{"formula": "MnBa4P4", "sg": "P42/nmc, No. 137", "xc": "r²SCAN+rVV10", "shear modulus [GPa]": 17.0, "modulus of elasticity in tension [GPa]": 45.1, "Poisson's ratio σ": 0.32, "volumetric mass density [g/cm3]": 4.33, "B [GPa]": 42.3, "universal anisotropy index A^U": 0.84}
{"formula": "TiMnFeSn", "sg": "F-43m", "xc": "r²SCAN + SOC", "μ_orb of Ti (spins ∥ a) [μ_B]": -0.018, "μ_orb of Mn (spins ∥ a) [μ_B]": 0.013, "μ_orb of Fe (spins ∥ a) [μ_B]": 0.060}